Rb3LiNp3Se8 (R-3m, #166)
functional: r2SCAN+rVV10
volume: 31.8 Å³ per atom

BeCdSn2As4 (I-4, #82)
functional: HSE06 with spin–orbit coupling
undoped Seebeck coefficient (a, 600 K): -411 μV/K
undoped Seebeck coefficient (a, 900 K): -265 μV/K
undoped Seebeck coefficient (c, 600 K): -351 μV/K
undoped Seebeck coefficient (c, 900 K): -141 μV/K

bixbyite In2O3 (Ia-3, #206), carbon–tungsten defect pair (C(O)–W(In))
functional: PBE0
remark: the host may rearrange around C_O–W_In(+8); C_O–W_In(+8) may not be converged; C_O(+5) may not be converged; a level of C_O–W_In may be missing
binding energy (positive if they attract) (C_O(+5) + W_In(+3) → C_O–W_In(+8)): -4.80 eV

Ba3AlSb3 (Cmce, #64), T/K = 300
functional: r2SCAN+rVV10
frequency below which heat is carried in 100 nm grains (50%): 34 cm-1
frequency below which heat is carried in 100 nm grains (90%): 77 cm-1